DFT results

| Crystal | Symmetry | Method | Conventional cell volume [Å³] | Number of formula units Z |
|---|---|---|---|---|
| Li2CdGeO4 | Pmn21 | r²SCANh | 184.3 | 2 |
| Sr3SnSe4 | Cmmm | PET-OMAD-S (machine-learned potential) | 465.3 | 2 |